crystal  symmetry  method  remark  result
Ag2BiGaSe4  #82  GGA-PBEsol  -  unit-cell volume (Z = 2) 439.1 Å³; volume per atom 27.45 Å³
SmYO2Br2  Imma  SevenNet-0 (machine-learned potential)  doubtful: it relaxed to a cell whose proportions differ from the given one's by over 8%  conventional cell volume (Z = 4) 570.7 Å³
CdBiSb  #5  r2SCAN+rVV10  -  cell volume (12 atoms) 368.9 Å³
LaZrNi2Ge2  #164  r2SCAN meta-GGA  -  unit cell volume (Z = 1) 110.3 Å³; volume per atom 18.38 Å³
Ba2TiVO6  #123  GGA-PBEsol  -  unit cell volume 122.7 Å³; number of atoms in the cell 10
Na4OBr2  #139  WC  -  cell volume V (Z = 2) 302.5 Å³
Mo2SnPb3  #42  PET-OMat-S (machine-learned potential)  -  volume of the unit cell 545.9 Å³; number of atoms in the cell 24
gallium antimonate (GaSbO4)  #216  GGA-PBEsol  -  cell volume V (24 atoms) 598.9 Å³; volume per atom 24.95 Å³